Simulation summary

Compound & Space group & System & Method & Remark & Result \\
\hline
monoclinic C$_{5}$H$_{5}$Cl$_{2}$Ru & C2/c & - & r2SCAN+rVV10 shifted to the HSE06 gap & - & theoretical blueshift of the absorption onset from the bandgap 0.01 eV; optical absorption edge at 10 μm⁻¹ (direct transitions only) 3.35 eV; direct-transition absorption coefficient α(589 nm) 0.00 per μm; maximum theoretical PV efficiency for a 0.5-micrometer-thick absorber (direct absorption only) 11.4 % \\
Sb4Se3 & R-3m & electrons & r2SCAN + spin-orbit coupling & The undoped crystal's own electrons and holes change the coefficient by 10 μV/K or more up to 10¹⁹ per cm³ at 300 K, up to 10²⁰ at 600 K and up to 10²⁰ at 900 K, and the second set's often at heavier doping and lower temperature too. Those values, of which some even have their sign reversed, hang on the gap, and on giving electrons and holes the same relaxation time. r2SCAN usually makes a gap too narrow. HSE06 gives these bands a gap of 0.04 eV & thermopower at 300 K for a doping level of 1e+18 cm⁻³ 23 uV/K; thermopower at 300 K for a doping level of 1e+19 cm⁻³ -158 uV/K; thermopower at 300 K for a doping level of 1e+20 cm⁻³ -122 uV/K; thermopower at 300 K for a doping level of 1e+21 cm⁻³ -31 uV/K \\